Simulation summary

When tetragonal LaCo2C2 (I4/mmm, No. 139) is calculated with SevenNet-l3i5 (machine-learned potential), the unit cell volume (10 atoms) is 125.5 Å³.

We ran r2SCAN+rVV10 on Ba2SnSe3F2 (Pnma) and found that its unit cell volume (Z = 4) is 809.9 Å³.

When orthorhombic Sc2ZrNi4Ge2Si2 (Immm, No. 71) is calculated with r2SCAN, the unit cell volume (22 atoms) is 319.4 Å³.

When trigonal B2NP (P3m1, No. 156) is calculated with PBE, the unit cell volume is 35.40 Å³ and the number of atoms in the cell is 4.

We ran rev-vdW-DF2 on orthorhombic WCo2 (Immm, No. 71) and found that its unit cell volume (6 atoms) is 71.99 Å³ and its volume per atom is 12.00 Å³.

We ran r2SCAN on stannite Cu2ZnSiTe4 (I-42m) and found that its unit cell volume is 425.3 Å³, its number of atoms in the cell is 16 and its volume per atom is 26.58 Å³.

We ran LDA on Mo (Im-3m) and found that its unit cell volume is 30.04 Å³ and its number of atoms in the cell is 2.

We ran SOGGA11 on monoclinic MoNb2Si3Ge3 (C2, No. 5) and found that its unit cell volume (18 atoms) is 278.0 Å³.

We ran PBEsol on trigonal Ga2Al4N5As (P3m1, No. 156) and found that its unit cell volume is 146.9 Å³, its number of atoms in the cell is 12 and its volume per atom is 12.24 Å³.

We ran r2SCAN+D3(BJ)-ATM on monoclinic CuB2C8N8 (C2/m, No. 12) and found that its unit cell volume (38 atoms) is 564.8 Å³.

We ran PBEsol on tetragonal Co7Ga (I4/mmm, No. 139) and found that its unit cell volume is 170.8 Å³ and its number of atoms in the cell is 16.

We ran r2SCAN+SOC on orthorhombic RhAgCu2 (Pmm2, No. 25) and found that its unit cell volume (Z = 1) is 54.62 Å³.

We ran HSE06 on GaSbAs2 (R-3m) and found that its unit cell volume (hexagonal axes) is 256.7 Å³, its number of formula units Z is 3 and its volume per atom is 21.39 Å³.

We ran PBEsol on tetragonal Mg4NiSTe4 (I-4, No. 82) and found that its unit cell volume (20 atoms) is 581.7 Å³.

We ran mBEEF on orthorhombic Ga3AlSbAs3 (Amm2, No. 38) and found that its unit cell volume is 391.8 Å³ and its number of formula units Z is 2.

We ran vdW-DF3-opt2 on Tl2YBiS4 (P2/m) and found that its unit cell volume (Z = 1) is 211.4 Å³ and its volume per atom is 26.43 Å³.